Calculated properties

* Al2GaPtLa [I4mm, no. 107]: DFT (r2SCAN) σ_abs/V for a small spherical nanoparticle in water at λ = 400–700 nm 17 μm²/μm³, σ_abs/V for a small spherical nanoparticle in water at λ = 700–1350 nm 5.1 μm²/μm³
* monoclinic ZrO2 [P21/c], Ga on Zr's site next to Ge on Zr's site: hybrid DFT (HSE06) (remark: a level of Ga_Zr–Ge_Zr may be missing) trap level E_t − E_v (0/−1) 0.87 eV, trap depth E_c − E_t (0/−1) 4.33 eV, trap level E_t − E_v (−1/−3) 3.88 eV, trap depth E_c − E_t (−1/−3) 1.32 eV
* Ta4VCr5 [P4/mmm]: DFT (r2SCAN) V/N 14.2 Å³ per atom
* Bi2Au3KCs2 [R-3m, no. 166]: r2SCAN+rVV10 heat of formation -0.39 eV atom⁻¹
* Cu3(OH)2F4 [P21/c]: DFT (r2SCAN) elastic modulus c44 38.0 GPa, elastic modulus c55 31.9 GPa, elastic modulus c66 28.7 GPa, elastic modulus c15 -14.0 GPa, elastic modulus c25 -4.0 GPa, elastic modulus c35 -3.4 GPa
* Mn4As3 [C2/m, no. 12]: DFT (r2SCAN) G 37.7 GPa, modulus of elasticity 94.8 GPa, Poisson ratio (ν) 0.26, mass per unit volume 6.16 g/cc, bulk modulus 65.2 GPa, Ranganathan–Ostoja-Starzewski anisotropy index 0.21
* Ag3IrBr8 [R-3m]: r2SCAN+rVV10 mean Bader charge on silver atoms 0.58 e, mean Bader charge on iridium atoms 0.79 e, mean Bader charge on bromine atoms -0.32 e
* full-Heusler AlFe2Nb [Fm-3m, no. 225], (110) in-plane biaxial strain of -1%: LC-ωPBE calculated band gap 5.57 eV
* K2InGaS4 [I-4]: MACE-MPA-0 (machine-learned potential) (remark: without LO-TO splitting) highest-frequency Γ mode without LO–TO splitting 326 1/cm
* UMnTl2Cl8 [P2/m, no. 10]: r2SCAN+U+rVV10 electron density-of-states effective mass 9.2 m_e, 300 K effective density of conduction-band states N_C 7e+20 cm^-3, separation between the lowest conduction band and the next one of the same spin 0.00 eV, E_CBM(opposite spin) − E_CBM 0.82 eV, hole eff. mass 12 m_e, hole DOS effective mass 6.8 m_e
* ZrScGe2 [Amm2, no. 38]: DFT (r2SCAN) G 67.7 GPa, modulus of elasticity 169 GPa, Poisson ratio (ν) 0.25, mass per unit volume 6.18 g/cc, bulk modulus 113 GPa, Ranganathan–Ostoja-Starzewski anisotropy index 1.5
* LaY2Ga [P4/mmm]: DFT (r2SCAN) number of 5d electrons per lanthanum atom in filled states 2.5, barycentre of the filled part of the La 5d band referenced to the Fermi energy -0.99 eV, number of 4f electrons per lanthanum atom in filled states 0.1, barycentre of the filled part of the La 4f band referenced to the Fermi energy -0.65 eV, number of 4d electrons per yttrium atom in filled states 2.0, barycentre of the filled part of the Y 4d band referenced to the Fermi energy -1.44 eV
* Pb3Sn2STe4 [Imm2, no. 44]: DFT (PBEsol) calculated band gap 0.27 eV
* LiAgPuBr6 [P-31c]: r2SCAN+rVV10 magnitude of the spin contribution to the plutonium magnetic moment in the presence of SOC 3.85 Bohr magnetons, net spin moment with SOC 3.87 μB per formula unit
* SrCa5P3At3 [Cm]: DFT (PBEsol) min. optical phonon freq. at Γ (imag. as negative) 48.72 1/cm, relative permittivity ε_r (electronic contribution, averaged over directions) 6.632, polarization-averaged long-wavelength refractive index 2.575
* C14H12N4O4 [P-1, no. 2]: r2SCAN with spin–orbit coupling spin splitting of the valence band 0.00 meV, valence-band linear Rashba/Dresselhaus spin-splitting coefficient 0.00 eV Å, spin splitting of the conduction band 0.00 meV, linear spin-splitting coefficient of the conduction band 0.00 eV Å
* Cs2GeCl4 [Pnma]: r2SCAN+rVV10 heat of formation -1.80 eV atom⁻¹
* DyCeS3 [Pnma, no. 62]: DFT (r2SCAN) G 39.1 GPa, modulus of elasticity 101 GPa, Poisson ratio (ν) 0.29, mass per unit volume 5.79 g/cc, bulk modulus 77.8 GPa, Ranganathan–Ostoja-Starzewski anisotropy index 0.41; vs expt.: density 5.98 g/cm³ (Gd2S3 type, X-ray density, X-ray diffraction)
* Pa2BiCs3O9 [P-3m1, no. 164]: DFT (r2SCAN) conduction-band effective mass 5.50 m_e
* Y3Pt4 [R-3]: DFT (r2SCAN) (remark: metallic, and in good metals electrons carry most of the heat) ratio of bulk to shear moduli (K/G) 3.67, longitudinal elastic wave velocity (v_l) 3.71 km s⁻¹, S-wave velocity V_S 1.66 km s⁻¹, average acoustic velocity 1.87 km s⁻¹, Debye temperature T_D 203 K, minimal lattice thermal conductivity (k_min) 0.52 W m⁻¹ K⁻¹
* Sr2Rh4CuSn3 [P-4m2]: DFT (r2SCAN) calculated band gap 0.00 eV
* LiAsF6 [R-3]: r2SCAN with spin–orbit coupling spin splitting of the valence band 0.00 meV, valence-band linear Rashba/Dresselhaus spin-splitting coefficient 0.00 eV Å, spin splitting of the conduction band 0.00 meV, linear spin-splitting coefficient of the conduction band 0.00 eV Å
* vertical MoSTe/phosphorene heterostructure of monolayers: r2SCAN+rVV10 with HSE06 band edges (remark: this method failed a lab check: barrier for holes) VBM of phosphorene relative to MoSTe -0.575 eV
* TiTe3 [Cmcm, no. 63]: r2SCAN+rVV10 closest Te–Te contact distance 2.79 Å, nearest-neighbour bond length d(Ti–Te) 2.83 Å
* Zr2Se [Pnnm, no. 58]: DFT (r2SCAN) (remark: metallic, and in good metals electrons carry most of the heat) ratio of bulk to shear moduli (K/G) 2.09, longitudinal elastic wave velocity (v_l) 5.36 km s⁻¹, S-wave velocity V_S 2.90 km s⁻¹, average acoustic velocity 3.23 km s⁻¹, Debye temperature T_D 353 K, minimal lattice thermal conductivity (k_min) 0.84 W m⁻¹ K⁻¹
* NiCa6LiGe2O12 [R32, no. 155]: DFT (r2SCAN) magnetization M 0.00 μB per atom
* CuSrBaO3 [Imm2, no. 44]: DFT (r2SCAN) G 48.6 GPa, modulus of elasticity 125 GPa, Poisson ratio (ν) 0.29, mass per unit volume 5.89 g/cc, bulk modulus 97.3 GPa, Ranganathan–Ostoja-Starzewski anisotropy index 0.15
* Y2Ir3Si5 [Ibam]: DFT (r2SCAN) elastic modulus c44 93.5 GPa, elastic modulus c55 46.2 GPa, elastic modulus c66 93.0 GPa
* SrLiBO3 [P21/c, no. 14], (100) facet, O-terminated, with Li beneath, from the bulk band edges: DFT (r2SCAN) valence band maximum below the vacuum level 5.89 eV
* Al2CaO4 [P21/m, no. 11]: AMSET (on r2SCAN's bands) μ_e in the photodiode 18.2 cm2/V·s, hole mobility in the photodiode 24.0 cm2/V·s
* CrPSeS3 [C2/m, no. 12]: r2SCAN+rVV10 and PBEsol+U ω_LO,max 615 1/cm
* Ti3Si2 [P4/mbm, no. 127]: SG4 V/N 14.8 Å³ per atom